Computed values

Task: estimate the effective-mass theory with HSE06 parameters and dopant level result for InP with 2×10¹⁴ cm⁻³ Be at +0.6% strain.
Answer: binding energy 33.2 meV and rms radius 2.98 nm

Task: estimate the VASP (r²SCAN) result for 1×10¹³ cm⁻³ Ge-doped InP with +0.3% lattice strain.
Answer: binding energy 100 meV, rms radius 1.35 nm and freeze-out temperature 100 K

Q: What does VASP (r²SCAN) give for +0.5%-strained GaP with Cd doping of 1×10¹⁵ cm⁻³?
A: The binding energy is 66.1 meV, the rms radius is 1.82 nm and the freeze-out temperature is 110 K.

Q: What does VASP (r²SCAN) give for +0.5%-strained InP with Cd impurities at a density of 2×10¹⁴ cm⁻³?
A: The binding energy is 43.3 meV, the rms radius is 2.38 nm and the freeze-out temperature is 66.2 K.